Computed values

With BLYP, we obtain for MoWAl10 (P321, trigonal) (2:2 superlattice) a near-Fermi-level density of states (DOS, window half-width ≈ 0.4 eV) of 0.202 states/eV per atom. Calculations on holes in InGa3N4 (Cm) with HSE06 with spin–orbit coupling yield a Seebeck coefficient (1e+18 cm⁻³ doping, 300 K) of 522 uV/K, a Seebeck coefficient (1e+19 cm⁻³ doping, 300 K) of 327 uV/K, a Seebeck coefficient (1e+20 cm⁻³ doping, 300 K) of 159 uV/K and a Seebeck coefficient (1e+21 cm⁻³ doping, 300 K) of 82 uV/K. With r2SCAN shifted to the HSE06 gap, we obtain for Sr2Pd3O8 (R-3m, rhombohedral) a calculated absorption onset energy minus bandgap of 0.39 eV, a direct absorption edge (α = 10 μm⁻¹) of 3.43 eV, an optical absorption coefficient for vertical transitions at a wavelength of 589 nm of 0.00 per μm and a theoretical maximum power conversion efficiency of a 0.5 μm thick solar cell from direct absorption of 8.6 %. Calculations on Pt3Al (Pm-3m, cubic) (-1.6% biaxial strain parallel to (110)) with SevenNet-0 (machine-learned potential) yield a strain energy E_s of 5.486 meV atom⁻¹ and a mean in-plane stress (negative in compression) of -3.570 GPa. Calculations on Ba2Pt4Sb3As (P-4m2) with r2SCAN yield a calculated density of 10.5 g/cc. With r2SCAN, we obtain for Y3CuS2 (Immm, orthorhombic) a stiffness matrix element C11 of 137 GPa, a stiffness matrix element C12 of 39.4 GPa, a stiffness matrix element C13 of 72.8 GPa, a stiffness matrix element C22 of 170 GPa, a stiffness matrix element C23 of 39.1 GPa and a stiffness matrix element C33 of 136 GPa. Calculations on Sr2Au2Al (Fdd2, orthorhombic) with r2SCAN yield a DOS(E_F) (with SOC) of 0.65 per eV per atom. Calculations on free holes in LN-type zinc metatitanate with HSE06 with spin–orbit coupling yield a Seebeck coefficient (1e+18 cm⁻³ doping, 900 K) of 843 uV/K, a Seebeck coefficient (1e+19 cm⁻³ doping, 900 K) of 645 uV/K, a Seebeck coefficient (1e+20 cm⁻³ doping, 900 K) of 447 uV/K and a Seebeck coefficient (1e+21 cm⁻³ doping, 900 K) of 257 uV/K. Calculations on GaAl5P6 (C222) with PET-OMAD-S (machine-learned potential) yield a bulk modulus K of 82 GPa. Calculations on CaSrSTe (R3m, rhombohedral) with HSE06 yield a bulk modulus K of 44 GPa. Calculations on n-type conduction in bronze-phase titanium(IV) oxide with r2SCAN with spin–orbit coupling yield a Seebeck coefficient (1e+18 cm⁻³ doping, 600 K) of -727 uV/K, a Seebeck coefficient (1e+19 cm⁻³ doping, 600 K) of -529 uV/K, a Seebeck coefficient (1e+20 cm⁻³ doping, 600 K) of -332 uV/K and a Seebeck coefficient (1e+21 cm⁻³ doping, 600 K) of -152 uV/K. Calculations on 3C-Ag (111) grown on tetragonal Pt3Ge (101) with r2SCAN+rVV10 yield a work of interfacial separation of 2.74 J m⁻², a minimum atom–atom distance between film and substrate of 2.75 Å and a work function difference (Ag minus Pt3Ge) of -0.717 eV. With HSE12s, we obtain for W2MoS4Te2 (Cm, monoclinic) a calculated min. direct gap of 1.751 eV. Calculations on CrMn3Ni2 (Amm2, orthorhombic) (+2.4% biaxial strain parallel to (001)) with PBEsol yield a reflectivity R(λ = 589 nm) of 72.39 %, an optical constant n at 589 nm of 3.790 and an optical constant n at 193 nm of 0.989. Calculations on Y2Ni4ZnGa3 (P-4m2, tetragonal) with r2SCAN yield a number of electrons in occupied 4s states per Ga atom of 1.3, a DOS-weighted average of E − E_F over occupied Ga 4s states of -6.94 eV, a number of electrons in occupied 4p states per Ga atom of 2.6 and a DOS-weighted average of E − E_F over occupied Ga 4p states of -2.91 eV. With r2SCAN+D3(BJ), we obtain for Zr2SnPtSe8 (P3m1) (+3% biaxial strain in the (0001) plane) a (0001) out-of-plane strain of -2.631 %.